{"formula": "Ta2CrFe", "sg": "Fm-3m, cubic", "xc": "r2SCAN", "net spin moment [μ_B/atom]": 0.00}
{"formula": "zircon-type dysprosium orthovanadate", "xc": "HSE06", "net spin moment [μ_B/atom]": 0.83}
{"formula": "LiAuIn3Pb", "sg": "Cmcm, orthorhombic", "xc": "r2SCAN", "net spin moment [μ_B/atom]": 0.00}
{"formula": "PdPtNi6", "sg": "P-3m1, trigonal", "case": "(2+2) SL", "xc": "PBEsol", "net spin moment [μ_B/atom]": 0.55}
{"formula": "Pd5Ni", "sg": "P4/mmm, tetragonal", "xc": "r2SCAN", "net spin moment [μ_B/atom]": 0.43}
{"formula": "BaMnS2", "sg": "Pnma", "xc": "r2SCAN", "net spin moment [μ_B/atom]": 0.00}
{"formula": "Gd3CuO6", "sg": "P-1, triclinic", "xc": "r2SCAN", "net spin moment [μ_B/atom]": 0.00}
{"formula": "ZrVSbO7", "sg": "P-1, triclinic", "xc": "r²SCAN+rVV10", "net spin moment [μ_B/atom]": 0.00}
{"formula": "Mn2Pd9Sn", "sg": "P4/mmm", "xc": "r2SCAN", "net spin moment [μ_B/atom]": 0.80}
{"formula": "CoGe7", "sg": "P4/mmm, tetragonal", "xc": "r2SCAN", "remark": "the magnetic order is undecided", "net spin moment [μ_B/atom]": 0.11}
{"formula": "V7S8", "sg": "P3_121, trigonal", "xc": "r2SCAN", "net spin moment [μ_B/atom]": 0.07}
{"formula": "V2Ni3Pt", "sg": "Pmm2, orthorhombic", "xc": "r2SCAN", "net spin moment [μ_B/atom]": 0.00}